DFT results

Compound	Symmetry	Theory	Result
tetragonal ZnSn5O6	#99	PBE+D3(BJ)	cell volume (Z = 1) 207.5 Å³; volume per atom 17.29 Å³
tetragonal MnPt	#123	DFT (r2SCAN)	unit cell volume (Z = 1) 29.38 Å³